DFT results

Ta2SiC [R-3m]
functional: PET-MAD-S 1.6 (machine-learned potential)
cell volume (hexagonal axes): 164.8 Å³
number of formula units Z: 3